orthorhombic ScNiZn in Cmcm | phonons alone in r2SCAN, at 300 K | r2SCAN electron mean free path at 300 K 7.4 nm
orthorhombic LaNiIn4 in Cmcm | phonons alone in r2SCAN, at 300 K | r2SCAN electron mean free path at 300 K 9.3 nm
hexagonal Sc3Ni2In3 in P-62m | phonons alone in r2SCAN, at 300 K | r2SCAN electron mean free path at 300 K 5.6 nm
monoclinic Dy2PdCu in P21/m | phonons alone in r2SCAN, at 300 K | r2SCAN electron mean free path at 300 K 8.0 nm
cubic MgCu2 in Fd-3m | phonons alone in r2SCAN, at 300 K | r2SCAN electron mean free path at 300 K 18.6 nm